First-principles data

r²SCAN+SOC gives hole transport in Ag6TeO6 (R-3) (remark: The undoped crystal's own electrons and holes change the coefficient by 10 μV/K or more up to 10¹⁹ per cm³ at 600 K and up to 10²⁰ at 900 K, and the second set's often at heavier doping and lower temperature too. Those values, of which some even have their sign reversed, hang on the gap, and on giving electrons and holes the same relaxation time. r2SCAN usually makes a gap too narrow. HSE06 gives these bands a gap of 1.20 eV) a 600 K Seebeck coefficient when doped to 1e+18 carriers per cubic centimeter of -150 μV/K, a 600 K Seebeck coefficient when doped to 1e+19 carriers per cubic centimeter of 258 μV/K, a 600 K Seebeck coefficient when doped to 1e+20 carriers per cubic centimeter of 377 μV/K and a 600 K Seebeck coefficient when doped to 1e+21 carriers per cubic centimeter of 183 μV/K.
r²SCAN+SOC gives electrons in Ca3Ga5 (Cmcm) (remark: The undoped crystal's own electrons and holes change the coefficient by 10 μV/K or more up to 10²¹ per cm³ at 300 K, up to 10²¹ at 600 K and up to 10²¹ at 900 K, and the second set's often at heavier doping and lower temperature too. Those values, of which some even have their sign reversed, hang on the overlap, and on giving electrons and holes the same relaxation time. r2SCAN can close a real gap. HSE06 gives these bands no gap) a 600 K Seebeck coefficient when doped to 1e+18 carriers per cubic centimeter of 12 μV/K, a 600 K Seebeck coefficient when doped to 1e+19 carriers per cubic centimeter of 12 μV/K and a 600 K Seebeck coefficient when doped to 1e+20 carriers per cubic centimeter of 13 μV/K.
HSE06+SOC gives hole transport in Ag2In2TeS3 (C2) a 600 K Seebeck coefficient when doped to 1e+18 carriers per cubic centimeter of 635 μV/K, a 600 K Seebeck coefficient when doped to 1e+19 carriers per cubic centimeter of 439 μV/K, a 600 K Seebeck coefficient when doped to 1e+20 carriers per cubic centimeter of 260 μV/K and a 600 K Seebeck coefficient when doped to 1e+21 carriers per cubic centimeter of 128 μV/K.
r²SCAN+SOC predicts that hole transport in Ag2SeF6 (C2/m) has a 600 K Seebeck coefficient when doped to 1e+18 carriers per cubic centimeter of 677 μV/K, a 600 K Seebeck coefficient when doped to 1e+19 carriers per cubic centimeter of 479 μV/K, a 600 K Seebeck coefficient when doped to 1e+20 carriers per cubic centimeter of 284 μV/K and a 600 K Seebeck coefficient when doped to 1e+21 carriers per cubic centimeter of 114 μV/K.
HSE06+SOC predicts that conduction electrons in SrYScTe4 (P2/m) has a 600 K Seebeck coefficient when doped to 1e+18 carriers per cubic centimeter of -555 μV/K, a 600 K Seebeck coefficient when doped to 1e+19 carriers per cubic centimeter of -360 μV/K, a 600 K Seebeck coefficient when doped to 1e+20 carriers per cubic centimeter of -187 μV/K and a 600 K Seebeck coefficient when doped to 1e+21 carriers per cubic centimeter of -71 μV/K.
HSE06+SOC gives holes in TeSe2 (C2) a 600 K Seebeck coefficient when doped to 1e+18 carriers per cubic centimeter of 634 μV/K, a 600 K Seebeck coefficient when doped to 1e+19 carriers per cubic centimeter of 437 μV/K, a 600 K Seebeck coefficient when doped to 1e+20 carriers per cubic centimeter of 249 μV/K and a 600 K Seebeck coefficient when doped to 1e+21 carriers per cubic centimeter of 87 μV/K.
HSE06+SOC gives hole transport in Co3InSnS2 (R-3m) a 600 K Seebeck coefficient when doped to 1e+18 carriers per cubic centimeter of 505 μV/K, a 600 K Seebeck coefficient when doped to 1e+19 carriers per cubic centimeter of 386 μV/K, a 600 K Seebeck coefficient when doped to 1e+20 carriers per cubic centimeter of 216 μV/K and a 600 K Seebeck coefficient when doped to 1e+21 carriers per cubic centimeter of 84 μV/K.
r²SCAN+SOC predicts that conduction electrons in AgBiZrS4 (Imma) (remark: The undoped crystal's own electrons and holes change the coefficient by 10 μV/K or more up to 10¹⁸ per cm³ at 900 K, and the second set's often at heavier doping and lower temperature too. Those values hang on the gap, and on giving electrons and holes the same relaxation time. r2SCAN usually makes a gap too narrow. HSE06 gives these bands a gap of 1.32 eV) has a 600 K Seebeck coefficient when doped to 1e+18 carriers per cubic centimeter of -552 μV/K, a 600 K Seebeck coefficient when doped to 1e+19 carriers per cubic centimeter of -357 μV/K, a 600 K Seebeck coefficient when doped to 1e+20 carriers per cubic centimeter of -184 μV/K and a 600 K Seebeck coefficient when doped to 1e+21 carriers per cubic centimeter of -48 μV/K.
HSE06+SOC gives holes in sulvanite Cu3VS4 (P-43m) a 600 K Seebeck coefficient when doped to 1e+18 carriers per cubic centimeter of 687 μV/K, a 600 K Seebeck coefficient when doped to 1e+19 carriers per cubic centimeter of 490 μV/K, a 600 K Seebeck coefficient when doped to 1e+20 carriers per cubic centimeter of 295 μV/K and a 600 K Seebeck coefficient when doped to 1e+21 carriers per cubic centimeter of 123 μV/K.
r²SCAN+SOC gives hole transport in Na2C2O4 (P21/c) (remark: The holes are so heavy that they may hop rather than move in bands, which the calculation assumes) a 600 K Seebeck coefficient when doped to 1e+18 carriers per cubic centimeter of 860 μV/K, a 600 K Seebeck coefficient when doped to 1e+19 carriers per cubic centimeter of 661 μV/K, a 600 K Seebeck coefficient when doped to 1e+20 carriers per cubic centimeter of 462 μV/K and a 600 K Seebeck coefficient when doped to 1e+21 carriers per cubic centimeter of 262 μV/K.
r²SCAN+SOC gives hole transport in PbSbF7 (P-1) (remark: The holes are so heavy that they may hop rather than move in bands, which the calculation assumes) a 600 K Seebeck coefficient when doped to 1e+18 carriers per cubic centimeter of 765 μV/K, a 600 K Seebeck coefficient when doped to 1e+19 carriers per cubic centimeter of 566 μV/K, a 600 K Seebeck coefficient when doped to 1e+20 carriers per cubic centimeter of 369 μV/K and a 600 K Seebeck coefficient when doped to 1e+21 carriers per cubic centimeter of 180 μV/K.
r²SCAN+SOC gives conduction electrons in SrZnSbF (P4/nmm) (remark: The undoped crystal's own electrons and holes change the coefficient by 10 μV/K or more up to 10¹⁹ per cm³ at 300 K, up to 10¹⁹ at 600 K and up to 10²⁰ at 900 K, and the second set's often at heavier doping and lower temperature too. Those values hang on the gap, and on giving electrons and holes the same relaxation time. r2SCAN usually makes a gap too narrow. HSE06 gives these bands a gap of 0.35 eV) a 600 K Seebeck coefficient when doped to 1e+18 carriers per cubic centimeter of -35 μV/K, a 600 K Seebeck coefficient when doped to 1e+19 carriers per cubic centimeter of -50 μV/K and a 600 K Seebeck coefficient when doped to 1e+20 carriers per cubic centimeter of -69 μV/K.
HSE06+SOC predicts that conduction electrons in BaCuTeF (P4/nmm) has a 600 K Seebeck coefficient when doped to 1e+18 carriers per cubic centimeter of -468 μV/K, a 600 K Seebeck coefficient when doped to 1e+19 carriers per cubic centimeter of -273 μV/K and a 600 K Seebeck coefficient when doped to 1e+20 carriers per cubic centimeter of -105 μV/K.
HSE06+SOC gives hole transport in HfZrS6 (Pm) a 600 K Seebeck coefficient when doped to 1e+18 carriers per cubic centimeter of 695 μV/K, a 600 K Seebeck coefficient when doped to 1e+19 carriers per cubic centimeter of 497 μV/K, a 600 K Seebeck coefficient when doped to 1e+20 carriers per cubic centimeter of 301 μV/K and a 600 K Seebeck coefficient when doped to 1e+21 carriers per cubic centimeter of 126 μV/K.
r²SCAN+SOC predicts that hole transport in Ca2ZnPN (P21/m) has a 600 K Seebeck coefficient when doped to 1e+18 carriers per cubic centimeter of 539 μV/K, a 600 K Seebeck coefficient when doped to 1e+19 carriers per cubic centimeter of 343 μV/K, a 600 K Seebeck coefficient when doped to 1e+20 carriers per cubic centimeter of 166 μV/K and a 600 K Seebeck coefficient when doped to 1e+21 carriers per cubic centimeter of 42 μV/K.
r²SCAN+SOC gives conduction electrons in CsOH (Pnma) a 600 K Seebeck coefficient when doped to 1e+18 carriers per cubic centimeter of -609 μV/K, a 600 K Seebeck coefficient when doped to 1e+19 carriers per cubic centimeter of -412 μV/K, a 600 K Seebeck coefficient when doped to 1e+20 carriers per cubic centimeter of -225 μV/K and a 600 K Seebeck coefficient when doped to 1e+21 carriers per cubic centimeter of -70 μV/K.
HSE06+SOC gives hole transport in Sr2MgAsP (Cmc21) a 600 K Seebeck coefficient when doped to 1e+18 carriers per cubic centimeter of 581 μV/K, a 600 K Seebeck coefficient when doped to 1e+19 carriers per cubic centimeter of 385 μV/K, a 600 K Seebeck coefficient when doped to 1e+20 carriers per cubic centimeter of 204 μV/K and a 600 K Seebeck coefficient when doped to 1e+21 carriers per cubic centimeter of 84 μV/K.
r²SCAN+SOC predicts that conduction electrons in Sr2O(CN2) (R-3m) has a 600 K Seebeck coefficient when doped to 1e+18 carriers per cubic centimeter of -682 μV/K, a 600 K Seebeck coefficient when doped to 1e+19 carriers per cubic centimeter of -485 μV/K, a 600 K Seebeck coefficient when doped to 1e+20 carriers per cubic centimeter of -290 μV/K and a 600 K Seebeck coefficient when doped to 1e+21 carriers per cubic centimeter of -120 μV/K.
HSE06+SOC gives hole transport in LaCuW2O8 (P-1) a 600 K Seebeck coefficient when doped to 1e+18 carriers per cubic centimeter of 751 μV/K, a 600 K Seebeck coefficient when doped to 1e+19 carriers per cubic centimeter of 552 μV/K, a 600 K Seebeck coefficient when doped to 1e+20 carriers per cubic centimeter of 354 μV/K and a 600 K Seebeck coefficient when doped to 1e+21 carriers per cubic centimeter of 157 μV/K.
r²SCAN+SOC predicts that hole transport in K3Ag3As2 (R-3m) has a 600 K Seebeck coefficient when doped to 1e+18 carriers per cubic centimeter of 618 μV/K, a 600 K Seebeck coefficient when doped to 1e+19 carriers per cubic centimeter of 422 μV/K, a 600 K Seebeck coefficient when doped to 1e+20 carriers per cubic centimeter of 245 μV/K and a 600 K Seebeck coefficient when doped to 1e+21 carriers per cubic centimeter of 126 μV/K.
r²SCAN+SOC predicts that conduction electrons in K2SiAs2 (Ibam) has a 600 K Seebeck coefficient when doped to 1e+18 carriers per cubic centimeter of -643 μV/K, a 600 K Seebeck coefficient when doped to 1e+19 carriers per cubic centimeter of -446 μV/K, a 600 K Seebeck coefficient when doped to 1e+20 carriers per cubic centimeter of -254 μV/K and a 600 K Seebeck coefficient when doped to 1e+21 carriers per cubic centimeter of -108 μV/K.
HSE06+SOC gives conduction electrons in Ag2SiS3 (P21/c) a 600 K Seebeck coefficient when doped to 1e+18 carriers per cubic centimeter of -417 μV/K, a 600 K Seebeck coefficient when doped to 1e+19 carriers per cubic centimeter of -226 μV/K and a 600 K Seebeck coefficient when doped to 1e+20 carriers per cubic centimeter of -78 μV/K.
HSE06+SOC gives electrons in Cu2SiSeS2 (Imm2) a 600 K Seebeck coefficient when doped to 1e+18 carriers per cubic centimeter of -594 μV/K, a 600 K Seebeck coefficient when doped to 1e+19 carriers per cubic centimeter of -397 μV/K, a 600 K Seebeck coefficient when doped to 1e+20 carriers per cubic centimeter of -209 μV/K and a 600 K Seebeck coefficient when doped to 1e+21 carriers per cubic centimeter of -61 μV/K.
HSE06+SOC predicts that hole transport in PdSb2 (Pa-3) has a 600 K Seebeck coefficient when doped to 1e+18 carriers per cubic centimeter of 30 μV/K, a 600 K Seebeck coefficient when doped to 1e+19 carriers per cubic centimeter of 30 μV/K, a 600 K Seebeck coefficient when doped to 1e+20 carriers per cubic centimeter of 31 μV/K and a 600 K Seebeck coefficient when doped to 1e+21 carriers per cubic centimeter of 30 μV/K.
r²SCAN+SOC gives conduction electrons in BaTi2O5 (Pnma) a 600 K Seebeck coefficient when doped to 1e+18 carriers per cubic centimeter of -700 μV/K, a 600 K Seebeck coefficient when doped to 1e+19 carriers per cubic centimeter of -502 μV/K, a 600 K Seebeck coefficient when doped to 1e+20 carriers per cubic centimeter of -306 μV/K and a 600 K Seebeck coefficient when doped to 1e+21 carriers per cubic centimeter of -126 μV/K.
r²SCAN+SOC gives hole transport in Bi3InSn2Se8 (C2/m) (remark: The undoped crystal's own electrons and holes change the coefficient by 10 μV/K or more up to 10²⁰ per cm³ at 300 K, up to 10²⁰ at 600 K and up to 10²¹ at 900 K, and the second set's often at heavier doping and lower temperature too. Those values, of which some even have their sign reversed, hang on the gap, and on giving electrons and holes the same relaxation time. r2SCAN usually makes a gap too narrow. HSE06 gives these bands a gap of 0.08 eV) a 600 K Seebeck coefficient when doped to 1e+20 carriers per cubic centimeter of 79 μV/K and a 600 K Seebeck coefficient when doped to 1e+21 carriers per cubic centimeter of 94 μV/K.
HSE06+SOC gives conduction electrons in chalcopyrite AgGaSe2 a 600 K Seebeck coefficient when doped to 1e+18 carriers per cubic centimeter of -317 μV/K, a 600 K Seebeck coefficient when doped to 1e+19 carriers per cubic centimeter of -141 μV/K and a 600 K Seebeck coefficient when doped to 1e+20 carriers per cubic centimeter of -44 μV/K.
HSE06+SOC gives holes in Sc2OSe2 (C2/m) a 600 K Seebeck coefficient when doped to 1e+18 carriers per cubic centimeter of 568 μV/K, a 600 K Seebeck coefficient when doped to 1e+19 carriers per cubic centimeter of 372 μV/K, a 600 K Seebeck coefficient when doped to 1e+20 carriers per cubic centimeter of 199 μV/K and a 600 K Seebeck coefficient when doped to 1e+21 carriers per cubic centimeter of 90 μV/K.
HSE06+SOC predicts that conduction electrons in KCu3Se2 (C2/m) has a 600 K Seebeck coefficient when doped to 1e+18 carriers per cubic centimeter of -396 μV/K, a 600 K Seebeck coefficient when doped to 1e+19 carriers per cubic centimeter of -208 μV/K and a 600 K Seebeck coefficient when doped to 1e+20 carriers per cubic centimeter of -75 μV/K.
HSE06+SOC gives hole transport in HfS2 (R-3m) a 600 K Seebeck coefficient when doped to 1e+18 carriers per cubic centimeter of 671 μV/K, a 600 K Seebeck coefficient when doped to 1e+19 carriers per cubic centimeter of 472 μV/K, a 600 K Seebeck coefficient when doped to 1e+20 carriers per cubic centimeter of 275 μV/K and a 600 K Seebeck coefficient when doped to 1e+21 carriers per cubic centimeter of 98 μV/K.
HSE06+SOC gives holes in SrS2 (I4/mcm) a 600 K Seebeck coefficient when doped to 1e+18 carriers per cubic centimeter of 539 μV/K, a 600 K Seebeck coefficient when doped to 1e+19 carriers per cubic centimeter of 342 μV/K, a 600 K Seebeck coefficient when doped to 1e+20 carriers per cubic centimeter of 162 μV/K and a 600 K Seebeck coefficient when doped to 1e+21 carriers per cubic centimeter of 57 μV/K.
HSE06+SOC gives electrons in B2 TiOs (Pm-3m) a 600 K Seebeck coefficient when doped to 1e+18 carriers per cubic centimeter of -1 μV/K, a 600 K Seebeck coefficient when doped to 1e+19 carriers per cubic centimeter of -1 μV/K, a 600 K Seebeck coefficient when doped to 1e+20 carriers per cubic centimeter of -1 μV/K and a 600 K Seebeck coefficient when doped to 1e+21 carriers per cubic centimeter of -2 μV/K.